Task: estimate the DFT-r2SCAN result for tetragonal ordered Mg₀.₅Cd₀.₅S in P4̄m2, tetragonal.
Answer: heat capacity Cv at 50 K 12.8 J/(mol K), heat capacity Cv at 100 K 25.8 J/(mol K), heat capacity Cv at 200 K 40.2 J/(mol K), heat capacity Cv at 298 K 45.0 J/(mol K), heat capacity Cv at 600 K 48.6 J/(mol K) and heat capacity Cv at 1000 K 49.4 J/(mol K)

Q: What does DFT-r2SCAN give for tetragonal ZnMnGa₄S₈ in P4̄, tetragonal?
A: The vibrational entropy at 50 K is 39 J/(mol K), the vibrational entropy at 100 K is 122 J/(mol K), the vibrational entropy at 200 K is 279 J/(mol K), the vibrational entropy at 298 K is 396 J/(mol K), the vibrational entropy at 600 K is 624 J/(mol K) and the vibrational entropy at 1000 K is 799 J/(mol K).